SSe6TeZr4 (Cm) / r2SCAN+D3(BJ) / conventional cell volume: 625.0 Å³ / number of formula units Z: 2
Ag2FeGeO4 (Pc) / PBE+U / volume of the unit cell (16 atoms): 234.6 Å³
SnHg5S3TeSe2 (Cm) / PET-OMat-S (machine-learned potential) / unit cell volume: 640.0 Å³ / number of formula units Z: 2 / volume per atom: 26.67 Å³
CuMo14Nb (Cmmm) / MACE-MPA-0 (machine-learned potential) / unit cell volume: 502.8 Å³ / number of atoms in the cell: 32
Ga2Sm3 (I4/mcm) / r2SCAN / cell volume: 2130 Å³ / number of formula units Z: 16
Ag2Al3Cu3 (C2/m) / EAM (force field) / unit-cell volume (Z = 2): 246.7 Å³
2H-S2Sn / PET-OMAD-S+D3(BJ) (machine-learned potential) / volume of the conventional unit cell (Z = 1): 63.02 Å³ / volume per atom: 21.01 Å³
Al3P2Sb (P3m1) / AM05 / conventional cell volume: 140.8 Å³ / number of formula units Z: 1 / volume per atom: 23.47 Å³
BaCu2S2 (I41/amd) / PBEsol / unit cell volume (20 atoms): 479.8 Å³ / volume per atom: 23.99 Å³
Lu3TlC (Pm-3m) / rev-vdW-DF2 / volume of the conventional unit cell (Z = 1): 106.4 Å³
Ac2O2S3Sn (Pnma) / r2SCAN / volume of the unit cell: 715.5 Å³ / number of atoms in the cell: 32 / volume per atom: 22.36 Å³
Ta6W (R-3) / r2SCAN+rVV10 / unit cell volume (hexagonal axes): 367.9 Å³ / number of atoms in the cell: 21
CaGe3Sr (Pnma) / PBEsol / cell volume V: 476.0 Å³ / number of formula units Z: 4 / volume per atom: 23.80 Å³
Pb3STe2 (P-3m1) / PET-OMat-S (machine-learned potential) / unit cell volume: 194.7 Å³ / number of formula units Z: 1
AlCo7 (Fm-3m) / HSE06 / volume of the unit cell (Z = 4): 372.8 Å³
Fe2Al2Si (P-3m1) / MACE-MPA-0 (machine-learned potential) / cell volume: 66.52 Å³ / number of atoms in the cell: 5
BaSr2Ti3O9 (P-3m1) / SevenNet-0 (machine-learned potential) / unit cell volume: 188.4 Å³ / number of formula units Z: 1
BaHfO6SnSr (F-43m) / PBE / unit cell volume: 578.7 Å³ / number of formula units Z: 4 / volume per atom: 14.47 Å³
Gd5Pb3 (P63/mcm) / r2SCAN / unit cell volume: 489.0 Å³ / number of atoms in the cell: 16 / volume per atom: 30.56 Å³
LiSc2Te4Y (I4/mmm) / r2SCAN+rVV10 / conventional cell volume: 420.5 Å³ / number of atoms in the cell: 16 / volume per atom: 26.28 Å³
LaB5C3NH3 (Cm) / HSE06 / unit cell volume: 238.7 Å³ / number of formula units Z: 2
YAlO3 (Pnma) / r2SCAN / unit-cell volume (Z = 4): 203.3 Å³
chalcopyrite AgGaSe2 (I-42d) / PBE / cell volume V (Z = 4): 411.9 Å³
Mn2Se6Zr (P-3m1) / r2SCAN+rVV10 / cell volume: 202.5 Å³ / number of formula units Z: 1 / volume per atom: 22.50 Å³